DFT results

orthorhombic La2Sb (Pnma), (110) surface plane, 8.1 Å film; vdW-DF3-opt2; work function 3.22 eV
L12 Cu3Au (Pm-3m), (100) surface, ending in 2 Cu over CuAu; DFT (r2SCAN); work function 4.49 eV
tetragonal rhenium monosilicide (P4/nmm), (101) surface plane; DFT (r2SCAN); work function 5.04 eV
Hf2ZrMoO (P4/mmm), (112) surface; DFT-PBEsol; work function 3.55 eV
Sc4AgGaAl2 (R-3m), (0001) surface, ending in Ag over Sc; DFT (r2SCAN); work function 3.72 eV
Zr2N (P42/mnm), (110) surface, ending in Zr over Zr2N2; DFT (r2SCAN); work function 3.32 eV
V5Ga2C3 (R-3m), (01-12) surface; DFT (r2SCAN); work function 4.27 eV
hexagonal iron germanide, (10-11) surface plane, top layer a half-occupied layer of Fe, then Ge; DFT (r2SCAN); work function 4.34 eV